Crystal & Symmetry & Theory & Conventional cell volume [Å³] & Number of formula units Z \\
\hline
Y$_5$Cu$_4$Al & P4/mmm, tetragonal & PBEsol & 206.1 & 1 \\